compound  space group  system  theory  remark  magnetization M [μB per atom]
Sc2CoSi2  C2/m  -  DFT (r2SCAN)  the magnetic order is undecided  0.09
CuCo5  Cmmm  (100) plane strained biaxially by +0.75%  HSE03  -  1.60
SrY2Sn2  P4/mbm  -  DFT (r2SCAN)  -  0.00
CsVI3  P63/mmc  (10-10) face, 13.8 Å slab  DFT-PBEsol  not the ground state  0.60
NaMnIn2Cl5  Cmc21  -  r²SCAN+U+rVV10  -  0.00
VW2Al8  C2/m  -  DFT (r2SCAN)  -  0.08
RbHgCrF6  P312  -  r²SCAN+U  -  0.00
FeTiO3  P1  -  r²SCAN+U  -  0.00
TlBiTe2  R-3m  -  r²SCAN+rVV10  -  0.00
ordered Hf0.5Ti0.5Mn2  R3m  -  DFT (r2SCAN)  -  0.67
Ba3Ac2PuN6  C2/m  -  DFT (r2SCAN)  -  0.17
Li2PbCuF8  Cmmm  -  DFT (r2SCAN)  -  0.00